1. K3SbO4 (P2/c): r2SCAN meta-GGA mean Bader charge (K) 0.83 e, mean Bader charge (Sb) 2.91 e, mean Bader charge (O) -1.35 e
2. GePO₃F (#14): r2SCAN+rVV10 mean electron mass 0.83 electron masses
3. NiCu₂ (#8): r2SCAN meta-GGA resistivity times mean free path along worst axis 10.9 ×10⁻¹⁶ Ω m², spin polarisation of current 28 %
4. Sr₂PtAg₃Sn₄ (#115), 119Sn Mössbauer effect: r2SCAN meta-GGA mean isomer shift against CaSnO3 or SnO2 2.00 mm/s
5. C50H48N6S2 (P-1): HSE06+D3(BJ) (remark: doubtful: it includes the strain energy of another functional's geometry) energy of formation 0.0 eV per atom
6. film of tetragonal MnGa(101) on W(110) [Im3̄m], lattice match 2: r2SCAN+rVV10 work of separation 4.04 J/m², shortest distance across 2.59 Å, contact potential -0.383 eV
7. La₂Ni₄CuSn₃ (#115): r2SCAN meta-GGA nearest neighbours (Ni–Cu) 2.51 Å, nearest neighbours (Ni–Sn) 2.51 Å, nearest neighbours (La–Cu) 3.31 Å
8. ScRhNiGa (F-43m): BLYP volume 15 Å³ per atom